Calculated properties

NbSiAs [P4/nmm], +2% biaxial strain in the (001) plane / DFT (PBEsol) / εzz (z normal to the (001) plane) -1.053 %